compound & symmetry & theory & result \\
\hline
CuFeAtO6 & P4_2nm & r2SCAN+U & energy above hull (E_hull) 114 meV/atom; electronic density of states at the Fermi level N(E_F) 0.18 per eV per atom; Sommerfeld parameter γ from the bare DOS at E_F 3.78 mJ/(mol K²); density 6.88 g/cc; ΔE_f with SOC -0.638 eV per atom \\
Rh2InAl & P4/mmm & r2SCAN & energy above hull (E_hull) 25 meV/atom; energy of cohesion 5.03 eV per atom; electronic density of states at the Fermi level N(E_F) 0.30 per eV per atom; Sommerfeld parameter γ from the bare DOS at E_F 2.84 mJ/(mol K²); density 9.72 g/cc \\